Calculated properties

compound  space group  functional  result
gallium yttrium nitride (GaY4N5)  R3m, rhombohedral  PET-OMat-S (machine-learned potential)  cell volume V (hexagonal axes, Z = 3) 513.8 Å³
copper tin phosphide (Cu4SnP10)  R3m, rhombohedral  r²SCAN+rVV10  volume of the conventional unit cell (hexagonal axes, 45 atoms) 801.9 Å³; volume per atom 17.82 Å³
InB2N3  P3m1, trigonal  PBE  unit cell volume 107.9 Å³; number of atoms in the cell 12
strontium calcium gold antimonide (Sr3CaAu2Sb2)  P-4m2, tetragonal  LDA  unit cell volume 218.7 Å³; number of formula units Z 1
La4ScN5  C2/m  r²SCAN  volume of the conventional unit cell (Z = 2) 346.6 Å³; volume per atom 17.33 Å³
vanadium tungsten molybdenum silicide (V2WMoSi8)  Cmm2, orthorhombic  r²SCAN  volume of the conventional unit cell 312.5 Å³; number of formula units Z 2
nickel indium selenide (Ni8In2Se)  P4/mmm, tetragonal  PBE  unit cell volume (Z = 1) 148.3 Å³
TaNiPt2  I4/mmm  r²SCAN  unit cell volume (Z = 2) 115.7 Å³
AuNa4Br2Cl  P2/m, monoclinic  r²SCAN  cell volume V (Z = 1) 203.3 Å³
MgBi2 intermetallic  P6/mmm, hexagonal  SevenNet-l3i5 (machine-learned potential)  conventional cell volume 91.83 Å³; number of formula units Z 1
sodium silver lithium sulfide (NaAg3Li4S4)  P-43m, cubic  PBE+D3(BJ)  volume of the unit cell (Z = 1) 208.9 Å³
SiGe4C3  I-42m, tetragonal  GFN1-xTB (tight binding)  conventional cell volume (Z = 2) 241.6 Å³